Calculated properties

According to r²SCAN+SOC, Zr6FeAg2 [P-62m] has a Fe orbital moment for magnetization along [120] of 0.019 μB.